DFT results

According to r2SCAN+U, KNa₂LiFe₂Ti₂Si₈O₂₄ (space group Cc, monoclinic) has an energy of formation of -2.89 eV per atom.
According to r2SCAN, Ba₄Pt₃Ag (space group Pmm2, orthorhombic) has an energy of formation of -0.72 eV per atom.
At the r2SCAN+D3(BJ) level, In₂Al₄Sb₃As₃ (space group P3m1, trigonal) (remark: doubtful: it includes the strain energy of another functional's geometry) shows an energy of formation of -0.30 eV per atom.
At the HSE06 level, Rb2Sb2TeSe3 (space group P1) shows an energy of formation of -0.72 eV per atom.
According to r2SCAN, Hf₃TiIn₂C₂ (space group P3m1, trigonal) has an energy of formation of -0.80 eV per atom.
According to r2SCAN+rVV10, Sr₂CeNpP₄ (space group P2/m, monoclinic) has an energy of formation of -1.42 eV per atom.
At the LAK level, In₂PSb (space group R3m, rhombohedral) (remark: doubtful: it includes the strain energy of another functional's geometry) shows an energy of formation of -0.32 eV per atom.
According to PET-OMAD-S (machine-learned potential), Zr₂Ti₂As₄Te₃Se (space group C2, monoclinic) has an energy of formation of -0.86 eV per atom.